Calculated properties

crystal  symmetry  case  theory  remark  result
RbICl2  P63/mmc  -  GAM  -  mean electronic relative permittivity 2.546; long-wavelength refractive index (mean over directions) 1.596; birefringence (extraordinary less ordinary index) 0.434
SrCaCdTeO6  Cm  -  HLE16  -  mean electronic relative permittivity 3.507; long-wavelength refractive index (mean over directions) 1.873
K2PBr5  I4mm, No. 107  on the lattice of K2PCl5  PBEsol  -  mean electronic relative permittivity 4.526; long-wavelength refractive index (mean over directions) 2.127; birefringence (extraordinary less ordinary index) -0.312
Mg2ScTaO6  R3  -  AM05  -  mean electronic relative permittivity 4.326; long-wavelength refractive index (mean over directions) 2.080; birefringence (extraordinary less ordinary index) -0.029
ordered Sr0.5Ca0.5SnN2  P4mm, No. 99  -  PBEsol  doubtful  mean electronic relative permittivity 6.961; long-wavelength refractive index (mean over directions) 2.638
CsLiZnS2  C2/c  -  PBEsol  -  mean electronic relative permittivity 4.739; long-wavelength refractive index (mean over directions) 2.177
ordered SrSe0.5Te0.5  R-3m, No. 166  -  r2SCAN  -  mean electronic relative permittivity 5.056; long-wavelength refractive index (mean over directions) 2.248; birefringence (extraordinary less ordinary index) -0.007
Ga4YN5  I4/m, No. 87  on the lattice of ScGa4N5  PBEsol  doubtful  mean electronic relative permittivity 8.521; long-wavelength refractive index (mean over directions) 2.919